Q: What does DFT-r2SCAN give for TcCo2In4 [P4/mmm]?
A: The volume of the unit cell (7 atoms) is 125.2 Å³.